Formula	Space group	Case	expt.	Method	Theoretical E_gap [eV]
MgTiAu4	P4/mmm	(110) surface, 4.8 Å film	-	r2SCAN+SOC	0.00
TaNbRuCu	P2/m	-	-	DFT-HSE06	0.00
NbNiCuIn	F-43m	-	-	DFT-HSE06	0.00
NaCaBeCl5	C2/c	-	-	r2SCAN+rVV10	6.04
chalcopyrite AgInS2	I-42d	with r2SCAN cell and atomic positions	band gap = 1.87 eV (chalcopyrite, 300 K)	DD-r2SCANH with spin-orbit coupling	1.73
CeTeO5	C2/c	-	-	DFT-HSE06	2.99
Sc2InAl2N5	R-3m	external pressure of 4 GPa	-	TASK	1.68
CsK2IrH6	Fm-3m	-	-	DFT-HSE06	4.72
Mn2PtBr8	C2/m	-	-	DFT-HSE06	2.31
Y2FeSi2	C2/m	-	-	DFT-HSE06	0.00
K3B6O10Cl	R3m	-	-	HSEsol	6.89
SrFeN2	P-1	-	-	DFT-HSE06	1.02
Ni2V2O7	C2/m	-	-	r2SCAN+rVV10	1.48
RbInSe	Cmcm	-1% uniaxial strain along [010]	-	optB88-vdW	0.00
LaCoPb2Si	Fmm2	-	-	DFT-PBEsol	0.00
CaBi	-	(10-10) film, ca. 13 Å thick	-	DFT-PBEsol	0.00